rhombohedral LiNpCl6 (lithium neptunium chloride) in R-3; r2SCAN+rVV10; electron band mass: 13.00 m_0
chalcopyrite AlAgS2 in I-42d, S-site Cl; r2SCAN with HSE06 band edges; (1+/0) level relative to the valence band maximum: 2.99 eV; (1+/0) level's depth below the conduction band minimum: 0.16 eV; (0/1-) level relative to the valence band maximum: 3.02 eV; (0/1-) level's depth below the conduction band minimum: 0.13 eV
SrRuSi2 in P21/m; r2SCAN meta-GGA; electronic DOS at the Fermi energy: 0.38 per eV per atom
orthorhombic intermetallic Sc2Mn3Fe in Cmcm; r2SCAN meta-GGA; electronic DOS at the Fermi energy: 0.53 per eV per atom
orthorhombic ScFeSi2 (scandium iron silicide) in Pbam; r2SCAN meta-GGA; bulk modulus: 124 GPa
HfSnMoO6 in P42nm; r2SCAN meta-GGA; Hf-site Vzz: 17.6 ×10²¹ V/m²; ηQ(Hf): 0.06; modulus of the hafnium nuclear quadrupole coupling e²Qq/h: 1438 MHz; highest Hf NQR frequency: 308 MHz; Sn-site Vzz: 5.54 ×10²¹ V/m²; ηQ(Sn): 0.09
tetragonal In2AgSbTe2 in I-4m2; the study of doping limits (r2SCAN+rVV10, against HSE06's band edges); n-type Fermi-level pinning position below the conduction band edge: -0.19 eV; p-type Fermi-level pinning energy above the valence-band maximum: 0.16 eV; lesser of the p-type doping limit above EV and the n-type doping limit below EC: -0.19 eV
Sr3Y2UP6 in C2/m, at 300 K; r2SCAN+rVV10; frequency below which phonons contribute 50% of κL in 100 nm grains: 71 cm^-1; frequency below which phonons contribute 90% of κL in 100 nm grains: 137 cm^-1
SrLaAgSi3 in Fmmm; r2SCAN meta-GGA; imaginary dielectric function ε2 (interband only) at 0.5 eV: 18; imaginary dielectric function ε2 (interband only) at 0.75 eV: 18; imaginary dielectric function ε2 (interband only) at 1 eV: 16; imaginary dielectric function ε2 (interband only) at 1.25 eV: 15; imaginary dielectric function ε2 (interband only) at 1.5 eV: 13; imaginary dielectric function ε2 (interband only) at 2 eV: 16
rhombohedral LaAlO3(10-14) (distorted by relaxation)/rutile RuO2(100); r2SCAN+rVV10 (remark: this method missed its lab check); bulk-crystal DC dielectric constant of the film material in the thickness direction: 26.4; bulk ε∞ of the film material along the surface normal: 4.42
hexagonal BCl3 in P63/m, at 2 GPa; vdW-DF3-opt2; lowest ω_opt(Γ) (< 0 if imaginary): 64.41 cm^-1
cubic MnS2 (manganese sulfide) in Fd-3m, double counting: fixed, bands: r2scan, kelvin: 600; r2SCAN+DMFT at 600 K with a fixed double counting; smaller of the magnetic-ion shares of the valence and conduction band edge states in DMFT, taken as 0 when no gap exists or a wide band sets it: 0.00 %
orthorhombic intermetallic SrAu2 in Imma; r2SCAN meta-GGA; root-mean-square displacement of strontium atoms along a at 298 K: 0.118 Å; rms displacement of Sr along the b axis at 298 K: 0.101 Å; Sr c-axis RMS displacement at 298 K: 0.115 Å; root-mean-square displacement of gold atoms along a at 298 K: 0.110 Å; rms displacement of Au along the b axis at 298 K: 0.148 Å; Au c-axis RMS displacement at 298 K: 0.111 Å
orthorhombic NbTa3Si2 (niobium tantalum silicide) in Fmm2; DFT (PBEsol); lowest ω_opt(Γ) (< 0 if imaginary): 110.9 cm^-1; e-ph coupling constant: 0.343; average distance an electron travels between collisions at room temperature: 5.032 nm
tetragonal ZrHfNi2Ge4 (zirconium hafnium nickel germanide) in P4mm; HSE06 hybrid DFT; cell volume per atom: 15.9 A^3/atom
tetragonal intermetallic MnPd4Au4 in I4/mmm; r2SCAN+SOC; orbital magnetic moment of palladium with spins along c: 0.004 μB; orbital magnetic moment of gold with spins along c: 0.008 μB; m_orb(Pd) for M ∥ a: 0.003 μB; m_orb(Au) for M ∥ a: 0.008 μB
rhombohedral Mg4SnSi (magnesium tin silicide) in R-3m, T = 300 K; r2SCAN meta-GGA; 50% quantile of the κL-weighted phonon frequency distribution: 62 cm^-1; 90% quantile of the κL-weighted phonon frequency distribution: 200 cm^-1
monoclinic Ag3CuBr4Cl4 in C2/m; HSE06+D3(BJ) (remark: doubtful); cell volume per atom: 24.9 A^3/atom
Si channel with a Ti0.9Y0.1O1.95 dielectric; r2SCAN with hybrid band edges (remark: a learned potential made the glass; this method failed its lab check); Ev(Si) - Ev(Ti0.9Y0.1O1.95): 3.373 eV
Li4NiPtSe4 in Cm; DFT (PBEsol) (remark: doubtful: the gap is so narrow that the bands may be inverted); electron band mass: 0.52 m_0
tetragonal Cu4PtO5 (copper platinum oxide) in P42/m; HSE06 hybrid DFT; B (HSE06): 171 GPa; modulus of rigidity from HSE06: 43 GPa; modulus of elasticity (HSE06): 118 GPa
monoclinic InCrTe4 (indium chromium telluride) in C2/m; r2SCAN+rVV10; shear modulus: 13.5 GPa; Young's modulus: 36.9 GPa; Poisson's ratio (μ): 0.37; volumetric mass density: 6.67 g/cm^3; bulk modulus under hydrostatic loading: 46.7 GPa; universal anisotropy index A^U: 4.3
Sc2HfRu3 in P4/mmm, (101) surface, 12.1 Å film; DFT (PBEsol); work function φ: 3.62 eV
ScRh6Ir in Fm-3m; r2SCAN meta-GGA; Fermi-level DOS projected onto Sc 3d orbitals (per eV per Sc atom): 0.14; Fermi-level DOS projected onto Rh 4d orbitals (per eV per Rh atom): 0.80; Fermi-level DOS projected onto Ir 5d orbitals (per eV per Ir atom): 0.91
orthorhombic K2Cu5Te5 (potassium copper telluride) in Cmcm; r2SCAN+rVV10; 11 component of the elastic stiffness tensor in Voigt notation: 75.5 GPa; 12 component of the elastic stiffness tensor in Voigt notation: 18.9 GPa; 13 component of the elastic stiffness tensor in Voigt notation: 14.8 GPa; 22 component of the elastic stiffness tensor in Voigt notation: 46.7 GPa; 23 component of the elastic stiffness tensor in Voigt notation: 17.4 GPa; 33 component of the elastic stiffness tensor in Voigt notation: 61.6 GPa
HP-RbB3O5; r2SCAN meta-GGA; calculated band gap: 6.52 eV
monoclinic intermetallic Li8AuCd3 in Cm; r2SCAN meta-GGA; Fermi-level DOS projected onto Au 5d orbitals (per eV per Au atom): 0.045; Fermi-level DOS projected onto Cd 4d orbitals (per eV per Cd atom): 0.005
monoclinic AgLa2P2O in C2/m; r2SCAN meta-GGA; conduction-band density-of-states effective mass: 0.90 m_0; Nc at room temperature: 2.1e+19 cm^-3; energy of the next conduction band above the lowest one: 0.77 eV; hole eff. mass: 0.55 m_0; effective hole mass for density of states calculations: 1.1 m_0; hole effective density of states (Nv) at room temperature: 2.7e+19 cm^-3
Cu3Au-type PbPt3; DFT (PBEsol); lowest ω_opt(Γ) (< 0 if imaginary): 84.40 cm^-1
Ba2PaO3N in Immm; r2SCAN+SOC; valence-band spin splitting Δv: 0.00 meV; spin-splitting parameter α of the valence band: 0.00 eV Å; conduction-band spin splitting: 0.00 meV; conduction-band spin-splitting constant α: 0.00 eV Å
CsLiHgS2 in Cmme, interstitial H; r2SCAN+rVV10 with HSE06 band edges (remark: further charges may be stable); (1+/1-) level relative to the valence band maximum: 2.30 eV; (1+/1-) level's depth below the conduction band minimum: 1.19 eV
orthorhombic Mo2C(111) contact on monoclinic HfO2(111); r2SCAN+rVV10 with HSE06 band edges (remark: this method failed a lab check: a barrier's change between two metals on one substrate); n-type barrier height: 1.45 eV; p-type barrier height: 4.22 eV